Simulation summary

r2SCAN gives the 3C-SiC (110)/Ta<sub>2</sub>Si interface an interface energy of 2.79 J/m².

r²SCAN+SOC gives holes in Bi5CuS8 (C2) (remark: The undoped crystal's own electrons and holes change the coefficient by 10 μV/K or more up to 10²⁰ per cm³ at 300 K, up to 10²⁰ at 600 K and up to 10²¹ at 900 K, and the second set's often at heavier doping and lower temperature too. Those values, of which some even have their sign reversed, hang on the overlap, and on giving electrons and holes the same relaxation time. r2SCAN can close a real gap. HSE06 gives these bands a gap of 0.32 eV) a Seebeck coefficient at 900 K (doping 1e+18 per cm³) of -22 μV/K, a Seebeck coefficient at 900 K (doping 1e+19 per cm³) of -18 μV/K, a Seebeck coefficient at 900 K (doping 1e+20 per cm³) of 31 μV/K and a Seebeck coefficient at 900 K (doping 1e+21 per cm³) of 88 μV/K.

HSE06 gives C<sub>9</sub>H<sub>9</sub>BrO (P2<sub>1</sub>/c) a calculated least direct gap of 5.00 eV and a calculated band gap with spin-orbit coupling of 4.99 eV.

LDA predicts that the Ta<sub>4</sub>Mo<sub>3</sub> (100) surface (C2/m) (t<sub>film</sub> = 10.1 Å) has a work function of 3.9 eV.